formula & symmetry & system & method & remark & result \\
\hline
IrRhY & Imma & 193Ir Mössbauer effect & r2SCAN meta-GGA & - & isomer shift against Ir metal (Ir) 1.29 mm/s \\
sulvanite-type VCu3Te4 & - & vanadium interstitial, at the defect's most favorable μ limit & r²SCAN+rVV10 with HSE06 band edges & further charges may be stable & formation energy with Fermi level at valence band top (charge +3) 1.50 eV; formation energy with Fermi level at valence band top (charge +2) 0.66 eV; formation energy with Fermi level at valence band top (charge +1) 0.84 eV; formation energy with Fermi level at valence band top (charge 0) 1.44 eV; formation energy with Fermi level at valence band top (charge -1) 2.27 eV \\
Co3VZr2 & R-3m & Va(V)^{×} defect, 24-atom cell, chemical potentials of the pure elements & PET-OMat-S (machine-learned potential) & - & formation energy 1.9 eV \\
AgLiAu6 & Cmmm & - & MACE-MPA-0 (machine-learned potential) & - & lowest optical phonon at the zone centre (negative if imaginary) 45.65 cm⁻¹ \\
Rb2S5 & P2_12_12_1 & - & r²SCAN+rVV10 & - & bulk modulus 16 GPa \\
(010)-oriented Ni4Co2La3 surface & C2/m & film 4.0 angstroms in thickness & PBEsol+DMFT & - & largest lasting moment of a d shell in the paramagnet 1.145 μB; largest instantaneous moment of a d shell 1.688 μB; mass enhancement of the quasiparticles 2.680 \\
MnLi2Cl5 & Cm & - & r²SCAN+U shifted to the HSE06 gap & - & refractive index at long wavelengths 1.79; electronic permittivity 3.21; refractive index at 589 nm 1.88; birefringence at long wavelengths 0.210; birefringence at 589 nm 0.290; onset of direct absorption at 1 per μm 2.68 eV \\
DyVO4 & I41/a & - & r2SCAN meta-GGA & - & elastic constant (C16) 28.8 GPa \\